Task: estimate the optB88-vdW result for Cs2SBrF6 in Fm-3m.
Answer: volume of the conventional unit cell 833.4 Å³, number of formula units Z 4 and volume per atom 20.83 Å³

Q: What does GFN1-xTB (tight binding) give for GeSi5C6 in Pmm2?
A: The volume of the conventional unit cell is 137.1 Å³ and the number of formula units Z is 1.

Task: estimate the GFN1-xTB (tight binding) result for Mo3WSe8 in P-6m2 (remark: doubtful: it relaxed to a cell whose proportions differ from the given one's by over 8%).
Answer: volume of the conventional unit cell (12 atoms) 236.9 Å³

Q: What does PET-OMat-S (machine-learned potential) give for PdCo in R-3m?
A: The volume of the conventional unit cell (hexagonal axes) is 80.18 Å³ and the number of atoms in the cell is 6.